Computed values

Crystal  Symmetry  Method  Result
palladium vanadium sulfide PdV4S8  P6_3/mmc  r²SCAN  unit cell volume (26 atoms) 432.9 Å³
delafossite silver gallium oxide  R-3m  r²SCAN  cell volume (hexagonal axes, Z = 3) 144.4 Å³
CaMgPd2Zn intermetallic  I-4m2  r²SCAN  unit cell volume 194.8 Å³; number of atoms in the cell 10
titanium gallium carbide Ti2GaC  R-3m  r²SCAN  volume of the unit cell (hexagonal axes) 163.2 Å³; number of atoms in the cell 12